Computed values

formula & space group & system & theory & remark & result & experiment \\
\hline
BiMg2O2(PO4) & Pnma & - & HSE06 & - & calculated least direct gap 5.08 eV & - \\
TiFeIrGa & No. 216 & T = 600 K & r²SCAN & - & lattice thermal conductivity 7.6 W/(m K); isotopically pure lattice thermal conductivity 7.8 W/(m K); lattice thermal conductivity in 100 nm grains 5.7 W/(m K); lattice thermal diffusivity 2.5 mm²/s; isochoric heat capacity 3.05 MJ/(m³ K); heat capacity weighted anharmonic linewidth percent of frequency 0.82 & - \\
Pd$_{5}$Pb$_{7}$ & No. 107 & - & r²SCAN & - & formation energy -0.25 eV per atom & - \\
Fe5Co4Ge & C2/m & - & r²SCAN & - & states at the Fermi level per eV per atom of its element (Fe 3d) 0.22; states at the Fermi level per eV per atom of its element (Co 3d) 0.23; states at the Fermi level per eV per atom of its element (Ge 4s) 0.038; states at the Fermi level per eV per atom of its element (Ge 4p) 0.25 & - \\
Y4GaTeS2 & P2/m & - & r²SCAN & - & states at the Fermi level per eV per atom of its element (Y 4d) 0.60; states at the Fermi level per eV per atom of its element (Ga 4s) 0.005; states at the Fermi level per eV per atom of its element (Ga 4p) 0.44; states at the Fermi level per eV per atom of its element (Te 5s) 0.005; states at the Fermi level per eV per atom of its element (Te 5p) 0.085; states at the Fermi level per eV per atom of its element (S 3p) 0.059 & - \\
Bi$_{2}$Cu$_{2}$O$_{2}$TeS & No. 99 & electrons & r2SCAN + SOC & The undoped crystal's own electrons and holes change the coefficient by 10 μV/K or more up to 10¹⁹ per cm³ at 300 K, up to 10²⁰ at 600 K and up to 10²⁰ at 900 K, and the second set's often at heavier doping and lower temperature too. Those values, of which some even have their sign reversed, hang on the gap, and on giving electrons and holes the same relaxation time. r2SCAN usually makes a gap too narrow. HSE06 gives these bands a gap of 0.27 eV & highest power factor over relaxation time (with a coefficient of at least 100 microvolt per K, 300 K) 4.4 ×10¹⁰ W/(m K² s); highest power factor over relaxation time (with a coefficient of at least 100 microvolt per K, 900 K) 38 ×10¹⁰ W/(m K² s) & - \\
Sn9Si7 & P3m1 & -0.75% biaxial strain in the (0001) plane & MACE-MPA-0 (machine-learned potential) & - & energy relative to the unstrained cell 0.860 meV/atom; mean in-plane stress, positive in tension -0.648 GPa & - \\
SrIr2Zn & R-3m & neutral Zn vacancy, 32-atom cell, from the pure elements & optPBE-vdW & doubtful: it includes the strain energy of another functional's geometry & formation energy 1.73 eV & - \\
Zr$_{5}$Ge$_{4}$ & No. 92 & T = 300 K & r²SCAN & metallic, and in good metals electrons carry most of the heat; the lattice part leaves out scattering by electrons, so may be too high & lattice thermal conductivity (a) 4.8 W/(m K); lattice thermal conductivity (b) 4.8 W/(m K); lattice thermal conductivity (c) 4.2 W/(m K) & - \\
Nb$_{2}$NiSe$_{4}$S$_{2}$ & No. 12 & - & r2SCAN+rVV10 & metallic, and in good metals electrons carry most of the heat & bulk over shear modulus 2.08; longitudinal sound speed 3.54 km/s; transverse sound speed 1.92 km/s; mean sound speed 2.14 km/s; Debye temperature 231 K; minimum lattice thermal conductivity 0.54 W/(m K) & - \\
SrBiO$_{3}$ & No. 14 & - & G₀W₀@r2SCAN & - & calculated least direct gap by G0W0, before the exciton 2.13 eV & - \\
Cs2PtI2Br2 & Pmm2 & - & HSE06 & - & volume 48.1 Å³ per atom & - \\
Cs$_{2}$SnCl$_{6}$(111) covered by Ag(111) & - & - & r2SCAN+rVV10 with HSE06 band edges & this method failed a lab check: a barrier's change between two metals on one substrate & electron barrier 0.398 eV; hole barrier 3.52 eV & - \\
CoNi3Mn2 & P2/m & - & PBEsol & not the ground state & lowest optical phonon at the zone centre (negative if imaginary) 130.7 cm⁻¹ & - \\
4H-carborundum & - & V$_{C}$–P$_{C}$ & HSE06 & - & binding energy (positive if they attract) (Fermi level at the valence band's top) -0.49 eV; binding energy (positive if they attract) (Fermi level at mid-gap) 0.77 eV; binding energy (positive if they attract) (Fermi level at the conduction band's bottom) 2.01 eV; binding energy (positive if they attract) (between neutral defects) 1.90 eV & - \\
Ca$_{2}$HgO$_{3}$ & No. 164 & - & DD-PBE0 & - & calculated band gap 2.74 eV & - \\
ZrFe$_{4}$B$_{2}$ & No. 136 & - & r²SCAN & - & field gradient Vzz (B) -0.28 ×10²¹ V/m²; field gradient's asymmetry (B) 0.98; quadrupole coupling size (B) 0.274 MHz; highest NQR line (B) 0.157 MHz & - \\
Ta$_{2}$V$_{3}$Cu & No. 194 & - & r²SCAN & - & quadrupole coupling size (V) 4.22 MHz; highest NQR line (V) 0.876 MHz; field gradient Vzz (Cu) 1.79 ×10²¹ V/m²; field gradient's asymmetry (Cu) 0.00; quadrupole coupling size (Cu) 9.54 MHz; highest NQR line (Cu) 4.77 MHz & - \\
LiZr2(PO4)3 & P21/c & - & r²SCAN & - & field gradient Vzz (Li) -0.116 ×10²¹ V/m²; field gradient's asymmetry (Li) 0.75; quadrupole coupling size (Li) 0.112 MHz; highest NQR line (Li) 0.061 MHz & - \\
Y$_{2}$C(0001) deposited on AlN(0001)A & - & - & r2SCAN+rVV10 & this method failed a lab check: work of separation & work of separation 2.79 J/m² & - \\
HfZrMoNi & P4mm & - & PBEsol & - & bulk modulus 159 GPa & - \\
LiHf$_{2}$Ti & No. 123 & - & HSE06 & - & volume 20.0 Å³ per atom & - \\
NaB$_{15}$ & No. 24 & - & r²SCAN & - & energy above hull 0.0 meV/atom; cohesive energy 5.95 eV/atom; density 2.53 g/cm³ & NaB15 (Imma): density = 2.44 g/cm³ (single crystal) \\
Ca$_{4}$SnS$_{5}$ & No. 79 & - & r²SCAN & - & mean phonon frequency (Ca) 179 cm-1; mean phonon frequency (Sn) 88 cm-1; mean phonon frequency (S) 200 cm-1 & - \\
hexagonal zinc monosulfide & - & - & r2SCANh & - & calculated band gap 3.46 eV & band gap = 3.91 eV (2H, 2 K, gap at Gamma) \\
PbZrO3/SrZr0.75Ti0.25O3 on SrZr0.75Ti0.25O3(001) & - & - & a dielectric-dependent hybrid + SOC & this method failed a lab check: barrier for electrons & electron barrier from the first layer into the second 0.210 eV & - \\
Sc2Zn5Al & Amm2 & - & r²SCAN & - & superconducting gap 0.040 meV; London penetration depth 51 nm; coherence length 2100 nm; Sommerfeld coefficient with phonon enhancement 11 mJ/(K² mol of formula units); states of both spins at Fermi level 0.43 per eV per atom; plasma energy 4.6 eV & - \\
HfZr$_{2}$Ta$_{3}$Mn$_{6}$ & No. 65 & - & PBEsol & doubtful: it relaxed to a cell whose proportions differ from the given one's by over 8% & energy of mixing from HfTaMn2 and ZrTaMn2 in the P4/mmm structure 0.313 meV/atom; Poisson's ratio (Hill average) 0.320; longitudinal speed of sound in a polycrystal 5.225 km/s; transverse speed of sound in a polycrystal 2.687 km/s; elastic Debye temperature 366.7 K & - \\
rock-salt thulium monophosphide & - & - & r2SCAN + SOC & The undoped crystal's own electrons and holes change the coefficient by 10 μV/K or more up to 10²¹ per cm³ at 300 K, up to 10²¹ at 600 K and up to 10²¹ at 900 K, and the second set's often at heavier doping and lower temperature too. Those values, of which some even have their sign reversed, hang on the overlap, and on giving electrons and holes the same relaxation time. r2SCAN can close a real gap. In the DFT code and without spin-orbit coupling, HSE06 gives these bands no gap & undoped Seebeck coefficient (300 K) -5 μV/K; undoped Seebeck coefficient (600 K) -9 μV/K; undoped Seebeck coefficient (900 K) -13 μV/K & - \\
La$_{3}$AlVSe$_{7}$ & No. 173 & - & r2SCAN + SOC & - & orbital moments (spins along c, V) -0.010 μB; orbital moments (spins along a, V) -0.010 μB & - \\
BSe (boron monoselenide) & No. 166 & - & PBEsol+D3 & - & volume 15.6 Å³ per atom & - \\
ScCo$_{6}$Si$_{6}$ & No. 191 & - & r²SCAN & - & mean Bader charge (Sc) 1.56 e; mean Bader charge (Co) -0.45 e; mean Bader charge (Si) 0.19 e & - \\